Simulation summary

Crystal & Symmetry & Case & Theory & Density of states within about 0.4 eV of the Fermi level [states/eV per atom] \\
\hline
yttrium bismuth telluride (Y2BiTe) & R-3m & O_i⁰, 28 atoms/cell & HISS & 0.289 \\